## HfV2TiSi8 (space group Cm)
r2SCAN results
cell volume V: 337.2 Å³
number of formula units Z: 2

## gallium iron oxide (space group P63/mmc)
MACE-MPA-0 (machine-learned potential) results
unit cell volume: 108.8 Å³
number of formula units Z: 2

## Cd4Hg2S3Se3 (space group P3m1)
Stillinger-Weber (force field) results
volume of the unit cell: 316.2 Å³
number of atoms in the cell: 12

## CaY7Si8Te24 (space group R3)
r2SCAN+rVV10 results
conventional cell volume (hexagonal axes): 3937 Å³
number of formula units Z: 3
volume per atom: 32.81 Å³

## NbWCo6 (space group P-6m2)
MACE-MPA-0 (machine-learned potential) results
unit cell volume (8 atoms): 95.32 Å³

## calcium zirconium trioxide (space group R3c)
HSE06 results
unit cell volume (hexagonal axes): 395.7 Å³
number of formula units Z: 6
volume per atom: 13.19 Å³

## CaTiN2 (space group Pmmn)
PBE results
volume of the unit cell (8 atoms): 108.4 Å³

## hafnium germanate (space group I41/a)
r2SCAN results
volume of the unit cell: 247.9 Å³
number of formula units Z: 4

## BaHgMnCl4 (space group P21/m)
r2SCAN+U+rVV10 results
cell volume: 415.9 Å³
number of formula units Z: 2
volume per atom: 29.71 Å³

## Cs6Au2I2Br (space group C2/m)
r2SCAN+rVV10 results
conventional cell volume: 1214 Å³
number of formula units Z: 2

## CdHg3Sb4As4 (space group R3m)
PET-OMat-S (machine-learned potential) results
remark: doubtful: it relaxed to a cell whose proportions differ from the given one's by over 8%
volume of the conventional unit cell (hexagonal axes): 1085 Å³
number of formula units Z: 3

## Na9PTe3 (space group Pm-3m)
PET-OMat-S (machine-learned potential) results
cell volume: 380.4 Å³
number of atoms in the cell: 13

## NaYRuH6 (space group F-43m)
revTPSS results
cell volume V: 337.4 Å³
number of formula units Z: 4

## 2H-copper aluminum dioxide (space group P63/mmc)
rigid-ion Morse (force field) results
volume of the unit cell (Z = 2): 78.72 Å³
volume per atom: 9.840 Å³

## Cs3PtO4 (space group I4/mmm)
r2SCAN results
unit cell volume (Z = 2): 362.0 Å³
volume per atom: 22.63 Å³

## YScNb2Si2 (space group Ima2)
PBEsol results
conventional cell volume (48 atoms): 917.0 Å³